Simulation summary

Task: estimate the r²SCAN result for tetragonal SrHfRh (P4/nmm).
Answer: interband ε2 (0.5 eV) 27, interband ε2 (0.75 eV) 23, interband ε2 (1 eV) 14, interband ε2 (1.25 eV) 18, interband ε2 (1.5 eV) 20 and interband ε2 (2 eV) 16

Task: estimate the r²SCAN result for tetragonal Cu3AsSe4 (I-42m).
Answer: interband ε2 (0.5 eV) 33, interband ε2 (0.75 eV) 20, interband ε2 (1 eV) 9.6, interband ε2 (1.25 eV) 7.5, interband ε2 (1.5 eV) 5.8 and interband ε2 (2 eV) 7.9

Task: estimate the r2SCAN+rVV10 result for Ge2AsTe4 (C2/m).
Answer: interband ε2 (0.5 eV) 22, interband ε2 (0.75 eV) 26, interband ε2 (1 eV) 30, interband ε2 (1.25 eV) 31, interband ε2 (1.5 eV) 32 and interband ε2 (2 eV) 37

Q: What does r²SCAN give for tetragonal MgZr2Ag (P4mm)?
A: The interband ε2 (0.5 eV) is 35, the interband ε2 (0.75 eV) is 36, the interband ε2 (1 eV) is 38, the interband ε2 (1.25 eV) is 35, the interband ε2 (1.5 eV) is 32 and the interband ε2 (2 eV) is 23.

Task: estimate the r²SCAN result for Hf4Fe5Al (P4/mmm).
Answer: interband ε2 (0.5 eV) 44, interband ε2 (0.75 eV) 36, interband ε2 (1 eV) 34, interband ε2 (1.25 eV) 30, interband ε2 (1.5 eV) 25 and interband ε2 (2 eV) 20

Q: What does r²SCAN give for LaNi2GaP (P4/nmm)?
A: The interband ε2 (0.5 eV) is 75, the interband ε2 (0.75 eV) is 34, the interband ε2 (1 eV) is 21, the interband ε2 (1.25 eV) is 14, the interband ε2 (1.5 eV) is 14 and the interband ε2 (2 eV) is 12.

Task: estimate the r²SCAN result for orthorhombic ScRuAl (Pnma).
Answer: interband ε2 (3 eV) 17 and interband ε2 (5 eV) 7.5

Q: What does r²SCAN give for hexagonal Mg6NiIn2 (P-62m)?
A: The interband ε2 (0.5 eV) is 100, the interband ε2 (0.75 eV) is 84, the interband ε2 (1 eV) is 44, the interband ε2 (1.25 eV) is 26, the interband ε2 (1.5 eV) is 41 and the interband ε2 (2 eV) is 28.

Q: What does r²SCAN give for tetragonal Pt12InSn3 (P4/mmm)?
A: The interband ε2 (3 eV) is 17 and the interband ε2 (5 eV) is 7.6.

Q: What does r²SCAN give for cubic TiCoRuGa (F-43m)?
A: The interband ε2 (3 eV) is 26 and the interband ε2 (5 eV) is 12.

Task: estimate the r²SCAN result for tetragonal YScRh2 (P4/mmm).
Answer: interband ε2 (3 eV) 7.4 and interband ε2 (5 eV) 11

Q: What does r²SCAN give for tetragonal La2TaRh3Ge4 (P-4m2)?
A: The interband ε2 (3 eV) is 11 and the interband ε2 (5 eV) is 9.0.

Task: estimate the r2SCAN+U result for rhombohedral Li2Fe3PtO8 (R-3m).
Answer: interband ε2 (3 eV) 2.0 and interband ε2 (5 eV) 6.8

Q: What does r²SCAN give for Mo5Rh6Pd (Immm)?
A: The interband ε2 (0.5 eV) is 142, the interband ε2 (0.75 eV) is 99, the interband ε2 (1 eV) is 84, the interband ε2 (1.25 eV) is 71, the interband ε2 (1.5 eV) is 64 and the interband ε2 (2 eV) is 43.

Task: estimate the r²SCAN result for orthorhombic CaPdAs (Pnma).
Answer: interband ε2 (0.5 eV) 30, interband ε2 (0.75 eV) 26, interband ε2 (1 eV) 17, interband ε2 (1.25 eV) 7.5, interband ε2 (1.5 eV) 4.7 and interband ε2 (2 eV) 3.1

Task: estimate the r²SCAN result for SrAg3Au (I4mm).
Answer: interband ε2 (3 eV) 3.4 and interband ε2 (5 eV) 4.1

Q: What does r²SCAN give for Hf4N3 (C2/m)?
A: The interband ε2 (3 eV) is 8.6 and the interband ε2 (5 eV) is 8.2.

Q: What does r²SCAN give for tetragonal MnFeAs (P4/nmm)?
A: The interband ε2 (3 eV) is 11 and the interband ε2 (5 eV) is 8.5.

Task: estimate the r²SCAN result for orthorhombic MgAu3Sn (Pmmn).
Answer: interband ε2 (0.5 eV) 92, interband ε2 (0.75 eV) 86, interband ε2 (1 eV) 63, interband ε2 (1.25 eV) 51, interband ε2 (1.5 eV) 31 and interband ε2 (2 eV) 15

Q: What does r²SCAN give for orthorhombic ErNiAl2 (Cmcm)?
A: The interband ε2 (3 eV) is 11 and the interband ε2 (5 eV) is 9.2.

Task: estimate the r²SCAN result for hexagonal Pd6InTe2 (P-62m).
Answer: interband ε2 (0.5 eV) 56, interband ε2 (0.75 eV) 40, interband ε2 (1 eV) 24, interband ε2 (1.25 eV) 20, interband ε2 (1.5 eV) 28 and interband ε2 (2 eV) 21

Task: estimate the r²SCAN result for trigonal Mg3Au (P-3c1).
Answer: interband ε2 (3 eV) 8.9 and interband ε2 (5 eV) 2.1

Q: What does r²SCAN give for orthorhombic BaAg2Au3 (Cmcm)?
A: The interband ε2 (3 eV) is 6.7 and the interband ε2 (5 eV) is 5.0.

Task: estimate the r²SCAN result for La3Cu4Zn4 (Immm).
Answer: interband ε2 (0.5 eV) 124, interband ε2 (0.75 eV) 77, interband ε2 (1 eV) 43, interband ε2 (1.25 eV) 27, interband ε2 (1.5 eV) 17 and interband ε2 (2 eV) 10